Computed values

At the HSE06 hybrid DFT level, TiGeO$_{4}$ [I$\bar{4}$m2] (under biaxial strain of +2% in the (001) plane, other dimensions fixed) shows a calculated smallest direct gap of 4.147 eV. According to r2SCAN meta-GGA, Ca₂O₆ScTa [P2₁/m] (for T = 300 K) has a median free path (heat carriers) of 19 nm, a median speed (heat carriers) of 3.2 km/s and a median lifetime (heat carriers) of 5.9 ps. According to HSE06 hybrid DFT, CsSO$_{3}$F [P2$_{1}$/c] has a calculated band gap of 7.4 eV. At the HSE06 hybrid DFT level, a statistically disordered mixed crystal of Sc$_{2}$S$_{2.65}$Se$_{0.35}$ [Fddd] shows a calculated band gap with spin-orbit coupling of 1.84 eV, a calculated least direct gap of 1.92 eV, a calculated gap bowing of 0.39 eV and a bowing with spin-orbit coupling of 0.47 eV. According to r²SCAN shifted to the HSE06 gap, SnAlCsF$_{6}$ [Cm] has a refractive index at long wavelengths of 1.55, an electronic permittivity of 2.42, a refractive index at 589 nm of 1.57, a birefringence at long wavelengths of 0.027, a birefringence at 589 nm of 0.027 and a Abbe number of 40. According to HSE06 hybrid DFT, AlIn$_{3}$SbAs$_{3}$ [Pmm2] has a lowest optical phonon at the zone centre (negative if imaginary) of 53.44 cm⁻¹. At the HSE06 hybrid DFT level, a Mg-on-La substitution ($\mathrm{Mg_{La}}$) in Ti$_{2}$La$_{2}$SiO$_{9}$ [C2/m] (Wyck. 4i, x/a = 0.11, y/b = 0, z/c = 0.69) (remark: further charges may be stable) shows a transition level above valence band (+1/0) of 0.61 eV, a transition level below conduction band (+1/0) of 3.64 eV, a transition level above valence band (0/-1) of 0.68 eV and a transition level below conduction band (0/-1) of 3.57 eV. At the PBE+D3 level, stannite-type SnCoCu$_{2}$S$_{4}$ (remark: D3 may have made this false; in its own antiferromagnetic order) shows a magnetic moment of 0.0 μB/atom.